Simulation summary

Formula; Space group; Functional; E_coh [eV per atom]
BaGd₂ZnO₅; Pnma; r2SCAN+rVV10; 6.13
ThSi2-type barium digermanide; I4₁/amd; DFT-r2SCAN; 3.85
FeB-type YPt; Pnma; DFT-r2SCAN; 6.25
Ca₅(BO₃)₃F; Cm; DFT-r2SCAN; 6.29